We ran r2SCAN on the (101) xenotime YPO₄ surface (space group I4₁/amd) (terminated by Y over 2 O, from the bulk band edges) and found that its surface ionization energy is 5.52 eV. We ran r2SCAN on the (112̄0) rhombohedral CdAl₄As₄Se surface (space group R3m) (terminated by CdAl₄As₄Se over CdAl₄As₄Se, from the bulk band edges) and found that its surface ionization energy is 5.59 eV. We ran r2SCAN+rVV10 on the (51-2) surface of Na2MgSc2Te5 (space group C2/m) and found that its surface ionization energy is 5.11 eV. When the (110) tetragonal AgAlGeO₄ surface (space group I4̄) (terminated by O over AgAl, from the bulk band edges) is calculated with r2SCAN, the surface ionization energy is 7.20 eV. When the (112) surface of BiOS (space group I4/mmm) (ending in Bi over S, from the bulk band edges) is calculated with HSE06, the surface ionization energy is 4.81 eV. We ran HSE06 on the (101̄2) hexagonal vanadium selenide VSe surface (space group P6₃/mmc) (terminated by Se over 2 V, from the bulk band edges) and found that its surface ionization energy is 5.09 eV. We ran HSE06 on the (110) tetragonal SrMnSbF surface (space group P4/nmm) (terminated by half a layer of MnF over SrSb, from the bulk band edges) and found that its surface ionization energy is 4.04 eV. When a two-dimensional structure of rhombohedral PtSSe (space group R3̄m) (4 layers) is calculated with r2SCAN+rVV10, the surface ionization energy is 5.79 eV. We ran r2SCAN on the (310) surface of quadruple perovskite CaCu3Mn4O12 (space group Im-3) (ending in O over CuMn2 (out of Cu2Mn2) and O, from the bulk band edges) and found that its surface ionization energy is 5.19 eV. We ran r2SCAN+rVV10 on the (0001) rhombohedral gallium sulfide GaS surface (space group R3̄m) and found that its surface ionization energy is 6.13 eV. Experimentally, GaS (P63/mmc) has a surface ionisation energy of 6.5 eV. We ran r2SCAN on the (114) tetragonal NdBi₂O₄Cl surface (space group P4/mmm) (terminated by BiO₂ over NdCl, from the bulk band edges) (remark: 4f levels left out) and found that its surface ionization energy is 5.72 eV. We ran HSE06 on the (101̄0) rhombohedral barium nickel fluoride BaNiF₆ surface (space group R3̄m) (terminated by F (out of 3 F) over 2 F (out of 3 F) and BaNi, from the bulk band edges) and found that its surface ionization energy is 10.71 eV. We ran r2SCAN on the (201̄) monoclinic platinum gallium oxide Pt₂Ga₂O₇ surface (space group C2/m) and found that its surface ionization energy is 5.22 eV. We ran r2SCAN+rVV10 on the (111̄) monoclinic AgInSeS surface (space group Cc) (terminated by Ag over S, from the bulk band edges) and found that its surface ionization energy is 5.67 eV. We ran MGGAC on the (010) monoclinic Ga₂AlAsSe₃ surface (space group Cm) (9.7 Å film) (remark: doubtful: the cell's symmetry or starting geometry may have kept it from a lower structure) and found that its surface ionization energy is 5.83 eV. We ran HSE06 on the (001) monoclinic rubidium copper chloride RbCuCl₃ surface (space group C2/c) (terminated by Cl over Rb, from the bulk band edges) and found that its surface ionization energy is 7.05 eV.